Computed values

Q: What does SCAN+rVV10 give for Rh₅Ta (Cmmm)?
A: The cell volume V (12 atoms) is 167.9 Å³.

Q: What does r2SCAN give for NiAs-type manganese(II) selenide?
A: The cell volume (4 atoms) is 78.96 Å³.

Task: estimate the r2SCAN result for AlF₆Fr₂Tl (Fm3̄m).
Answer: unit cell volume (Z = 4) 762.4 Å³ and volume per atom 19.06 Å³

Q: What does r2SCAN give for B₄NbSc (P6/mmm)?
A: The volume of the conventional unit cell is 57.12 Å³, the number of atoms in the cell is 6 and the volume per atom is 9.520 Å³.

Q: What does SevenNet-0 (machine-learned potential) give for Na2TaNbO6 (R3)?
A: The unit-cell volume (hexagonal axes) is 371.7 Å³ and the number of formula units Z is 3.

Q: What does vdW-DF2 give for BaCoNiP₂ (I4̄m2)?
A: The unit cell volume (10 atoms) is 199.5 Å³.

Task: estimate the HSE06+D3(BJ) result for Hf₃Te₂ (I4/mmm).
Answer: conventional cell volume (10 atoms) 228.1 Å³ and volume per atom 22.81 Å³

Task: estimate the RPBE result for Bi₆Cu₃IS₁₀ (Pnma).
Answer: unit cell volume (Z = 4) 2084 Å³ and volume per atom 26.05 Å³

Task: estimate the r2SCAN result for BiCu₄S₈Sb₃ (Pm).
Answer: unit cell volume 339.2 Å³, number of atoms in the cell 16 and volume per atom 21.20 Å³

Q: What does SevenNet-l3i5 (machine-learned potential) give for HfO₈P₂Sr (P3̄)?
A: The unit-cell volume is 173.0 Å³ and the number of atoms in the cell is 12.

Task: estimate the r2SCAN result for AgBSTe (Cc).
Answer: unit cell volume 316.5 Å³ and number of formula units Z 4

Q: What does r2SCAN+rVV10 give for BaGaPbH (P3m1)?
A: The cell volume (Z = 1) is 98.56 Å³.

Task: estimate the PET-MAD-S 1.6 (machine-learned potential) result for AgCs₅I₄ (I4/mmm).
Answer: volume of the unit cell 1157 Å³ and number of formula units Z 2

Q: What does MACE-MPA-0 (machine-learned potential) give for ordered Ba₀.₅Sr₀.₅Co₂P₄ (P4/mmm)?
A: The unit cell volume is 239.9 Å³ and the number of atoms in the cell is 14.

Task: estimate the r2SCAN+rVV10 result for WSBr4 (I4).
Answer: volume of the unit cell 365.2 Å³, number of atoms in the cell 12 and volume per atom 30.43 Å³

Task: estimate the PBEsol result for Pu2Pt (Pnma).
Answer: volume of the conventional unit cell (Z = 4) 276.7 Å³

Task: estimate the PBEsol result for ordered Mg₀.₂₅Hg₀.₇₅ (Pm3̄m).
Answer: unit cell volume 86.31 Å³ and number of atoms in the cell 4

Q: What does r2SCAN+SOC give for PdSi₂Y₃Zn₃ (P6̄2m)?
A: The conventional cell volume is 172.5 Å³ and the number of atoms in the cell is 9.

Task: estimate the r2SCAN+rVV10 result for AcS₂Tl (R3̄m).
Answer: unit-cell volume (hexagonal axes) 370.2 Å³, number of atoms in the cell 12 and volume per atom 30.85 Å³

Q: What does PBEsol give for BiFeO₆Sc₂ (Cm)?
A: The cell volume (Z = 2) is 340.3 Å³.

Task: estimate the LDA result for BeHg₃Mg₃Se₇ (R3m).
Answer: cell volume (hexagonal axes) 1064 Å³, number of formula units Z 3 and volume per atom 25.33 Å³

Task: estimate the r2SCAN+D4 result for AuGeTe (Pmn2₁).
Answer: cell volume V 155.2 Å³ and number of formula units Z 2

Task: estimate the PBEsol result for wurtzite aluminum antimonide.
Answer: volume of the unit cell (4 atoms) 117.3 Å³ and volume per atom 29.33 Å³

Task: estimate the rev-vdW-DF2 result for Al₂PbPtSr (Fmm2).
Answer: cell volume V (Z = 4) 471.1 Å³